DFT results

compound; space group; case; method; remark; result
NbMo2; P-3m1; -; PBEsol+DMFT; -; Sommerfeld coefficient γ 4.365 mJ/(mol K²)
FrPd2Sb; Pmmn; -; r2SCAN+rVV10; -; "E_hull 0.0 meV atom⁻¹; N(EF) 0.42 per eV per atom; γ_band 4.00 mJ/(mol K²); volumetric mass density 7.86 g/cc; formation enthalpy with spin-orbit coupling -0.458 eV/atom"
YRu2B2; Fddd; -; r2SCAN meta-GGA; -; "E_hull 0.0 meV atom⁻¹; cohesive energy of the solid 6.44 eV/atom; N(EF) 0.26 per eV per atom; γ_band 3.10 mJ/(mol K²); volumetric mass density 7.28 g/cc"
Li4Eu3Bi4; Immm; -; r2SCAN+rVV10; -; "E_hull 0.0 meV atom⁻¹; cohesive energy of the solid 3.07 eV/atom; N(EF) 0.34 per eV per atom; γ_band 8.9 mJ/(mol K²); volumetric mass density 7.69 g/cc; formation enthalpy with spin-orbit coupling -0.891 eV/atom"
ScHfCo; C2/m; -; r2SCAN meta-GGA; -; "E_hull 112 meV atom⁻¹; cohesive energy of the solid 5.20 eV/atom; N(EF) 0.71 per eV per atom; γ_band 4.98 mJ/(mol K²); volumetric mass density 8.38 g/cc; formation enthalpy with spin-orbit coupling -0.168 eV/atom"
RuFeSi; Cmcm; (100) face, 3.8 Å film; PBEsol+DMFT; -; Sommerfeld coefficient γ 28.647 mJ/(mol K²)
W2NbAl5; I4/mmm; on the lattice of Ti2NbAl5; PBEsol+DMFT; -; Sommerfeld coefficient γ 11.568 mJ/(mol K²)
BaNi12P6; R-3m; -; r2SCAN meta-GGA; -; "E_hull 93 meV atom⁻¹; cohesive energy of the solid 4.68 eV/atom; N(EF) 0.65 per eV per atom; γ_band 28.9 mJ/(mol K²); volumetric mass density 6.91 g/cc"
Ce7IrBr12; R-3; -; r2SCAN+U; -; "E_hull 6 meV atom⁻¹; N(EF) 0.51 per eV per atom; γ_band 24.2 mJ/(mol K²); volumetric mass density 4.75 g/cc"
Nb4SnC2; Cmcm; element: Nb; r2SCAN, harmonic; -; "r2SCAN ratio of the top to the bottom of the first phonon gap (1 if gapless) 1.84; r2SCAN zero-point vibrational energy 52.3 meV atom⁻¹; S_vib(298 K, r2SCAN) 172.9 J/(mol K); r2SCAN Nb-projected mean phonon frequency ⟨ω⟩ 185 1/cm; mean force constant of Nb (r2SCAN) 222 N/m; one-dimensional root-mean-square displacement of niobium at 0 K from r2SCAN 0.0341 Å"
Ni3Ga7 with Ag on 1 of 6 Ni sites and Zn on 3 of 14 Ga sites; -; -; r2SCAN meta-GGA; it fails the test of stability; "volumetric change from elements to compound -6.68 %; formation enthalpy -0.200 eV/atom; energy above the convex hull of competing phases 0.073 eV/atom"
NbFeRuGa; F-43m; -; r2SCAN meta-GGA; -; "Cv(50 K) 14.4 J/(mol K); Cv(100 K) 52.8 J/(mol K); Cv(200 K) 83.6 J/(mol K); Cv(298 K) 92.0 J/(mol K); Cv(600 K) 97.6 J/(mol K); Cv(1000 K) 99.2 J/(mol K)"